Simulation summary

Calculations on Y2HfTaN4 (yttrium hafnium tantalum nitride) in P2/m, monoclinic with r2SCAN yield a ħω_p of 5.62 eV, an rms Fermi velocity ⟨v_F²⟩^(1/2) of 7.48 ×10⁵ m/s, a resistivity–mean free path product (ρλ) of 12.2 ×10⁻¹⁶ Ω m², an ωp,min of 5.29 eV, a ħω_p (max) of 5.80 eV and a ρλ product along the best axis of 11.5 ×10⁻¹⁶ Ω m².
With r2SCAN, we obtain for Cs2Ge3HfO9 in P6_3/m, hexagonal an average phonon frequency of the Cs atoms of 64 1/cm, an average phonon frequency of the Hf atoms of 158 1/cm, an average phonon frequency of the Ge atoms of 303 1/cm and an average phonon frequency of the O atoms of 446 1/cm.
Calculations on Ag2ZnIn2S5 (silver zinc indium sulfide) in C222_1, orthorhombic with r2SCAN+rVV10 yield a magnetization M of 0.00 Bohr magnetons per atom.
Calculations on Cu3Co4ZrO12 (copper cobalt zirconium oxide) in Immm, orthorhombic with r2SCAN+U yield a ħω_p of 0.26 eV, an rms Fermi velocity ⟨v_F²⟩^(1/2) of 0.75 ×10⁵ m/s, a resistivity–mean free path product (ρλ) of 576 ×10⁻¹⁶ Ω m², an ωp,min of 0.24 eV, a ħω_p (max) of 0.30 eV and a ρλ product along the best axis of 443 ×10⁻¹⁶ Ω m².
Calculations on FeKO8S2 in C2/m, monoclinic with r2SCAN+U and HSE06 yield a highest polar longitudinal optical phonon frequency of 1286 1/cm.
Calculations on C6H6ClN3 in P2_1/c, monoclinic with r2SCAN+rVV10 yield a valence-band separation Ev1 − Ev2 of 0.00 eV.
Calculations on SrPd5Sb2 (strontium palladium antimonide) in Immm, orthorhombic with r2SCAN yield a NN Pd–Sb separation of 2.58 Å and a NN Sr–Sb separation of 3.40 Å.
With r2SCAN + spin-orbit coupling, we obtain for KO8Se2Y in C2/m, monoclinic a spin-orbit-induced spin splitting in the valence band of 0.00 meV, a valence-band spin-splitting constant of 0.00 eV Å, a CB spin splitting of 0.00 meV and a k-linear conduction-band spin-splitting coefficient of 0.00 eV Å.